| Crystal | Space group | Theory | Volume of the unit cell (8 atoms) [Å³] | Volume per atom [Å³] |
|---|---|---|---|---|
| intermetallic V6NiGa | #200 | r²SCAN | 103.6 | 12.95 |